DFT-r2SCAN gives tetragonal CaNiRuB2 (space group I-4m2) an electron occupation of the 3d subshell per nickel atom of 8.8, an occupied Ni 3d band center relative to the Fermi level of -2.53 eV, an electron occupation of the 4d subshell per ruthenium atom of 7.4, an occupied Ru 4d band center relative to the Fermi level of -3.38 eV, an electron occupation of the 2p subshell per boron atom of 2.6 and an occupied B 2p band center relative to the Fermi level of -3.43 eV.
DFT-r2SCAN predicts that orthorhombic MgZn2CrN4 (space group Pmn21) has an electron occupation of the 3d subshell per zinc atom of 9.9, an occupied Zn 3d band center relative to the valence band maximum of -5.77 eV, an electron occupation of the 3d subshell per chromium atom of 4.2, an occupied Cr 3d band center relative to the valence band maximum of -3.63 eV, an electron occupation of the 2p subshell per nitrogen atom of 4.5 and an occupied N 2p band center relative to the valence band maximum of -2.84 eV.
DFT-r2SCAN gives Sc3ZrTi (space group Amm2) an electron occupation of the 3d subshell per scandium atom of 1.9, an occupied Sc 3d band center relative to the Fermi level of -1.01 eV, an electron occupation of the 4d subshell per zirconium atom of 3.2, an occupied Zr 4d band center relative to the Fermi level of -1.24 eV, an electron occupation of the 3d subshell per titanium atom of 2.9 and an occupied Ti 3d band center relative to the Fermi level of -0.94 eV.
r²SCAN+U gives Cu2(OH)3Cl (space group C2/m) an electron occupation of the 3p subshell per chlorine atom of 5.6 and an occupied Cl 3p band center relative to the valence band maximum of -1.91 eV.
DFT-r2SCAN gives La2Pd4InSb3 (space group P-4m2) an electron occupation of the 5d subshell per lanthanum atom of 2.1, an occupied La 5d band center relative to the Fermi level of -2.32 eV, an electron occupation of the 4f subshell per lanthanum atom of 0.2, an occupied La 4f band center relative to the Fermi level of -1.71 eV, an electron occupation of the 4d subshell per palladium atom of 9.3 and an occupied Pd 4d band center relative to the Fermi level of -3.38 eV.
DFT-r2SCAN predicts that monoclinic K3DyY2O6 (space group C2/m) has an electron occupation of the 2p subshell per oxygen atom of 5.0 and an occupied O 2p band center relative to the valence band maximum of -1.04 eV.
DFT-r2SCAN predicts that monoclinic RaLaF5 (space group C2/c) has an electron occupation of the 5d subshell per lanthanum atom of 0.9, an occupied La 5d band center relative to the valence band maximum of -1.67 eV, an electron occupation of the 4f subshell per lanthanum atom of 0.2, an occupied La 4f band center relative to the valence band maximum of -0.91 eV, an electron occupation of the 2p subshell per fluorine atom of 5.7 and an occupied F 2p band center relative to the valence band maximum of -0.90 eV.
r²SCAN+rVV10 gives monoclinic Sn3AsTeS (space group P21/m) an electron occupation of the 5s subshell per tin atom of 1.7, an occupied Sn 5s band center relative to the Fermi level of -6.39 eV, an electron occupation of the 5p subshell per tin atom of 1.9, an electron occupation of the 4s subshell per arsenic atom of 1.7, an occupied As 4s band center relative to the Fermi level of -10.66 eV and an electron occupation of the 4p subshell per arsenic atom of 3.6.
r²SCAN+U gives Na2SrMnV2O8 (space group P21/c) an electron occupation of the 3d subshell per manganese atom of 5.1, an occupied Mn 3d band center relative to the valence band maximum of -2.57 eV, an electron occupation of the 3d subshell per vanadium atom of 3.0, an occupied V 3d band center relative to the valence band maximum of -4.57 eV, an electron occupation of the 2p subshell per oxygen atom of 5.0 and an occupied O 2p band center relative to the valence band maximum of -3.57 eV.
DFT-r2SCAN gives tetragonal Ba2AgOsO6 (space group I4/m) an electron occupation of the 2p subshell per oxygen atom of 5.0 and an occupied O 2p band center relative to the valence band maximum of -3.58 eV.
r²SCAN+rVV10 gives rhombohedral CrMo2Te4Se2 (space group R3m) an electron occupation of the 3d subshell per chromium atom of 4.9, an occupied Cr 3d band center relative to the Fermi level of -2.05 eV, an electron occupation of the 4d subshell per molybdenum atom of 5.5, an occupied Mo 4d band center relative to the Fermi level of -2.21 eV, an electron occupation of the 5s subshell per tellurium atom of 1.8 and an occupied Te 5s band center relative to the Fermi level of -11.22 eV.
r²SCAN+U+rVV10 gives trigonal RbTlWCl6 (space group P-31c) an electron occupation of the 3p subshell per chlorine atom of 5.5 and an occupied Cl 3p band center relative to the valence band maximum of -2.54 eV.
DFT-r2SCAN predicts that hexagonal Ti2PdAs2 (space group P63/mmc) has an electron occupation of the 3d subshell per titanium atom of 2.9, an occupied Ti 3d band center relative to the Fermi level of -2.13 eV, an electron occupation of the 4d subshell per palladium atom of 9.1, an occupied Pd 4d band center relative to the Fermi level of -4.54 eV, an electron occupation of the 4s subshell per arsenic atom of 1.6 and an occupied As 4s band center relative to the Fermi level of -12.27 eV.
DFT-r2SCAN gives Pr2Ni12As7 (space group P-6) an electron occupation of the 5d subshell per praseodymium atom of 2.5, an occupied Pr 5d band center relative to the Fermi level of -3.15 eV, an electron occupation of the 3d subshell per nickel atom of 8.9, an occupied Ni 3d band center relative to the Fermi level of -2.02 eV, an electron occupation of the 4s subshell per arsenic atom of 1.6 and an occupied As 4s band center relative to the Fermi level of -12.42 eV.
DFT-r2SCAN predicts that monoclinic BaTe3O8 (space group C2/c) has an electron occupation of the 2p subshell per oxygen atom of 5.1 and an occupied O 2p band center relative to the valence band maximum of -2.37 eV.
r²SCAN+rVV10 predicts that AgGaSnTe4 (space group I-4) has an electron occupation of the 4d subshell per silver atom of 9.9, an occupied Ag 4d band center relative to the valence band maximum of -3.83 eV, an electron occupation of the 4s subshell per gallium atom of 1.2, an occupied Ga 4s band center relative to the valence band maximum of -7.11 eV, an electron occupation of the 4p subshell per gallium atom of 1.9 and an electron occupation of the 5s subshell per tin atom of 1.4.
DFT-r2SCAN predicts that hexagonal ZrCuGa (space group P63/mmc) has an electron occupation of the 4d subshell per zirconium atom of 3.1, an occupied Zr 4d band center relative to the Fermi level of -1.97 eV, an electron occupation of the 3d subshell per copper atom of 9.6, an occupied Cu 3d band center relative to the Fermi level of -3.29 eV, an electron occupation of the 4s subshell per gallium atom of 1.2 and an occupied Ga 4s band center relative to the Fermi level of -6.78 eV.
DFT-r2SCAN gives monoclinic RbAc(SeO3)2 (space group Cc) an electron occupation of the 4p subshell per rubidium atom of 6.0, an occupied Rb 4p band center relative to the valence band maximum of -8.69 eV, an electron occupation of the 6d subshell per actinium atom of 1.0, an occupied Ac 6d band center relative to the valence band maximum of -3.00 eV, an electron occupation of the 5f subshell per actinium atom of 0.4 and an occupied Ac 5f band center relative to the valence band maximum of -2.46 eV.
r²SCAN+rVV10 predicts that monoclinic Rb5TlI6 (space group C2/m) has an electron occupation of the 4p subshell per rubidium atom of 6.0, an occupied Rb 4p band center relative to the valence band maximum of -9.76 eV, an electron occupation of the 6s subshell per thallium atom of 2.0, an occupied Tl 6s band center relative to the valence band maximum of -3.58 eV, an electron occupation of the 6p subshell per thallium atom of 0.9 and an electron occupation of the 5p subshell per iodine atom of 5.7.
DFT-r2SCAN predicts that BiMg2O2(AsO4) (space group Cmcm) has an electron occupation of the 6s subshell per bismuth atom of 1.7, an occupied Bi 6s band center relative to the valence band maximum of -7.84 eV, an electron occupation of the 6p subshell per bismuth atom of 1.4, an occupied Bi 6p band center relative to the valence band maximum of -2.73 eV, an electron occupation of the 4s subshell per arsenic atom of 0.5 and an occupied As 4s band center relative to the valence band maximum of -8.20 eV.
r²SCAN+rVV10 predicts that defect chalcopyrite mercury gallium selenide (space group I-4) has an electron occupation of the 5d subshell per mercury atom of 10, an occupied Hg 5d band center relative to the valence band maximum of -6.34 eV, an electron occupation of the 4s subshell per gallium atom of 1.0, an occupied Ga 4s band center relative to the valence band maximum of -7.05 eV, an electron occupation of the 4p subshell per gallium atom of 1.7 and an electron occupation of the 4p subshell per selenium atom of 4.5.
DFT-r2SCAN predicts that BaRh2Sn2 (space group P4/nmm) has an electron occupation of the 5p subshell per barium atom of 6.0, an occupied Ba 5p band center relative to the Fermi level of -13.35 eV, an electron occupation of the 4d subshell per rhodium atom of 8.6, an occupied Rh 4d band center relative to the Fermi level of -2.27 eV, an electron occupation of the 5s subshell per tin atom of 1.5 and an occupied Sn 5s band center relative to the Fermi level of -7.64 eV.
DFT-r2SCAN gives hexagonal Ca2Ir7Al12 (space group P-6) an electron occupation of the 5d subshell per iridium atom of 8.3, an occupied Ir 5d band center relative to the Fermi level of -3.00 eV, an electron occupation of the 3p subshell per aluminum atom of 2.2 and an occupied Al 3p band center relative to the Fermi level of -3.98 eV.
DFT-r2SCAN gives orthorhombic Eu2Rh5B4 (space group Fmmm) an electron occupation of the 2p subshell per boron atom of 2.3 and an occupied B 2p band center relative to the Fermi level of -3.90 eV.
r²SCAN+rVV10 gives La6CoCl11 (space group P42/n) an electron occupation of the 5d subshell per lanthanum atom of 1.7, an occupied La 5d band center relative to the valence band maximum of -3.17 eV, an electron occupation of the 4f subshell per lanthanum atom of 0.2, an occupied La 4f band center relative to the valence band maximum of -2.63 eV, an electron occupation of the 3d subshell per cobalt atom of 7.8 and an occupied Co 3d band center relative to the valence band maximum of -1.48 eV.
DFT-r2SCAN gives Ti4Nb2Bi (space group C2) an electron occupation of the 6p subshell per bismuth atom of 3.7 and an occupied Bi 6p band center relative to the Fermi level of -3.88 eV.
r²SCAN+U predicts that rhombohedral CeNi(BO3)2 (space group R-3) has an electron occupation of the 5d subshell per cerium atom of 1.3, an occupied Ce 5d band center relative to the valence band maximum of -3.69 eV, an electron occupation of the 4f subshell per cerium atom of 0.8, an occupied Ce 4f band center relative to the valence band maximum of -1.53 eV, an electron occupation of the 3d subshell per nickel atom of 8.2 and an occupied Ni 3d band center relative to the valence band maximum of -2.12 eV.
r²SCAN+rVV10 predicts that monoclinic PtSe4 (space group P21/c) has an electron occupation of the 5d subshell per platinum atom of 8.4, an occupied Pt 5d band center relative to the Fermi level of -4.59 eV, an electron occupation of the 4p subshell per selenium atom of 4.2 and an occupied Se 4p band center relative to the Fermi level of -3.84 eV.
DFT-r2SCAN predicts that tetragonal TbRh2Si2 (space group I4/mmm) has an electron occupation of the 5d subshell per terbium atom of 2.2, an occupied Tb 5d band center relative to the Fermi level of -2.97 eV, an electron occupation of the 4d subshell per rhodium atom of 8.4, an occupied Rh 4d band center relative to the Fermi level of -3.46 eV, an electron occupation of the 3p subshell per silicon atom of 2.8 and an occupied Si 3p band center relative to the Fermi level of -4.01 eV.
DFT-r2SCAN gives tetragonal LaAgGa5 (space group P4/mmm) an electron occupation of the 5d subshell per lanthanum atom of 2.5, an occupied La 5d band center relative to the Fermi level of -2.93 eV, an electron occupation of the 4f subshell per lanthanum atom of 0.2, an occupied La 4f band center relative to the Fermi level of -1.32 eV, an electron occupation of the 4d subshell per silver atom of 9.6 and an occupied Ag 4d band center relative to the Fermi level of -6.05 eV.
DFT-r2SCAN predicts that orthorhombic Ca2Ga5Sn (space group Cmcm) has an electron occupation of the 5p subshell per tin atom of 3.3 and an occupied Sn 5p band center relative to the Fermi level of -2.72 eV.
DFT-r2SCAN predicts that orthorhombic La3Cu9Zn2 (space group Immm) has an electron occupation of the 5d subshell per lanthanum atom of 2.7, an occupied La 5d band center relative to the Fermi level of -2.51 eV, an electron occupation of the 4f subshell per lanthanum atom of 0.2, an occupied La 4f band center relative to the Fermi level of -1.97 eV, an electron occupation of the 3d subshell per copper atom of 9.7 and an occupied Cu 3d band center relative to the Fermi level of -3.12 eV.